First-principles data

LaCo9Si4 in I4/mcm, (100) surface | r2SCAN | surface energy: 2.23 J m⁻²